Simulation summary

Ti2Si3C3Sn2 in P3m1 by rev-vdW-DF2 => volume of the unit cell 154.4 Å³, number of formula units Z 1
Rb$_3$OI in Pm$\bar{3}$m, no. 221 by DFT-r2SCAN => volume of the unit cell 173.4 Å³, number of formula units Z 1
TiCuSi$_2$ in P4/nmm, no. 129 by DFT-r2SCAN => volume of the unit cell 108.7 Å³, number of atoms in the cell 8
CsMgTlF4 in I4mm by DFT-PBEsol => volume of the unit cell (14 atoms) 245.5 Å³